Computed values

Formula	Symmetry	Case	Method	Remark	Result
SnSb2F8	C2/m, no. 12	-	r2SCAN+rVV10	has imaginary modes; without LO-TO splitting	highest Γ-point phonon frequency 504 cm-1
vanadium aluminum germanide (V2Al5Ge5)	Cmcm, no. 63	-	DFT-r2SCAN	-	unscreened Drude ħω_p 2.60 eV; minimum unscreened plasma energy over polarizations 2.02 eV; lowest plasmon energy ħω_pl 17.50 eV; α_s (opaque sample) 43 %; visible light transmittance of a 10 nm film 14 %; energy width ΔE of the hyperbolic window 0.00 eV
A15 V3Ir	Pm-3n, no. 223	uniaxial [001] strain of -1.5%	DFT-PBEsol	-	lowest optical phonon frequency at Γ (imaginary shown as negative) 136.2 cm-1
Ag2In2Se3S	C2, no. 5	F replacing S (F_S)	r2SCAN+rVV10 with HSE06 band edges	further charges may be stable	transition level (+/−) above E_v 1.11 eV; transition level (+/−) below E_c 0.06 eV
silver gallium telluride (AgGa4Te7)	Pmn2_1, no. 31	-	r2SCAN+rVV10	-	hull distance 105 meV per atom; cohesive energy per atom 2.97 eV per atom; crystal density 5.15 g/cm³; SOC-corrected formation energy -0.232 eV per atom
scheelite-type BaWO4	I41/a	-	MPB, on r2SCAN with the gap of HSE06	-	minimum pitch between two waveguides at 633 nm 1334 nm
HoRuSi2	P21/m	(10-1) surface	DFT-r2SCAN	-	vacuum work function 3.40 eV
Cl3F	Cmc2_1, no. 36	under an applied pressure of 8 GPa	HSE06+D3	-	cell volume per atom 18.0 Å3/atom
lithium palladium oxide (Li2PdO2)	Immm, no. 71	Zn replacing Li (Zn_Li)	r2SCAN with HSE06 band edges	further charges may be stable	unpaired-spin count for q = +1 0.00; unpaired-spin count for q = 0 1
β-Li3TaO4	C2/c, no. 15	Mn replacing Li (Mn_Li), 8f site at (0.18, 0.38, 0.36), most favorable growth conditions for the defect	r2SCAN with HSE06 band edges	-	formation energy in the -3 charge state with the Fermi level at the valence band maximum 18.50 eV; formation energy in the -4 charge state with the Fermi level at the valence band maximum 24.35 eV
Zr5Al3	I4/mcm	(310) surface	DFT-r2SCAN	-	surface energy 1.91 J m⁻²
K2W3O9(TeO3)	P2_1/c, no. 14	-	DFT-r2SCAN	-	nearest-neighbour W–O distance 1.74 Å; nearest-neighbour Te–O distance 1.86 Å; nearest-neighbour K–O distance 2.60 Å
Ca2MgPd5Zn2 intermetallic	P4/mbm, no. 127	-	DFT-r2SCAN	-	nearest-neighbour Pd–Zn distance 2.51 Å; nearest-neighbour Mg–Pd distance 2.79 Å; nearest-neighbour Ca–Zn distance 2.80 Å
KTlGeS3	C2/m	-	r2SCAN+rVV10	-	principal component of the electric field gradient at the germanium site 6.97 ×10²¹ V/m²; Ge quadrupolar asymmetry parameter η_Q 0.97; magnitude of the Ge quadrupole coupling constant 33.0 MHz; highest Ge NQR frequency 5.06 MHz
La2Ir2Ga	C2/c	-	DFT-r2SCAN	-	ε′(633 nm) 1.3; imaginary part of the dielectric constant at a wavelength of 633 nm 19
Sc4HO2	P-42m, no. 111	-	r2SCAN+rVV10	the magnetic order is undecided	max. atomic moment 0.06 Bohr magnetons; saturation magnetisation μ_0M_s 0.08 T; Fermi-level spin polarization magnitude 2 %
FeCoPt2	I4/mmm	double counting: fixed, kelvin: 600	r2SCAN+DMFT at 600 K with a fixed double counting	-	share of the density of states projected onto magnetic ions at the poorer gap edge in dynamical mean-field theory (0 if there is no gap or a wide band sets it) 0.00 %
Y2Pd2Pb intermetallic	P4/mbm, no. 127	-	DFT-r2SCAN	-	principal component of the electric field gradient at the lead site 20.1 ×10²¹ V/m²; Pb quadrupolar asymmetry parameter η_Q 0.00
C8H18BBr2NO2	P-1, no. 2	-	r2SCAN+rVV10 shifted to the HSE06 gap	-	direct absorption onset at α = 1 μm⁻¹ 5.79 eV; calculated energy difference ΔE (absorption onset minus band gap) 0.04 eV; direct absorption onset at α = 10 μm⁻¹ 5.87 eV; direct contribution to the absorption coefficient at 589 nm 0.00 per μm; theoretical maximum power conversion efficiency of a 0.5 μm thick solar cell from direct absorption 0.0 %
BiInTeS2	P2_1/m, no. 11	Sn replacing In (Sn_In)	DFT-HSE06	further charges may be stable	transition level (+/−) above E_v 1.30 eV; transition level (+/−) below E_c 0.31 eV
magnesium cadmium oxide (Mg6CdO7)	I4/mmm, no. 139	-	DFT-HSE06	-	calculated lowest direct bandgap 4.644 eV
Fm-3m HfN(100) on P4/mbm V3B2(100)	-	-	r2SCAN+rVV10	-	interface separation energy 3.61 J m⁻²; minimum atom–atom distance between film and substrate 1.98 Å; contact potential difference Φ(film) − Φ(substrate) -1.39 eV
LaYCuGa	F-43m	-	DFT-r2SCAN	-	Drude plasma frequency 2.13 eV; root-mean-square Fermi velocity 2.43 ×10⁵ m/s; λ × ρ_0 33.8 ×10⁻¹⁶ Ω m²
Mn2GeS4	Fd-3m, no. 227	-	DFT-r2SCAN	-	avg. Bader vol. (Mn) 11.0 Å3; avg. Bader vol. (Ge) 14.1 Å3; avg. Bader vol. (S) 24.9 Å3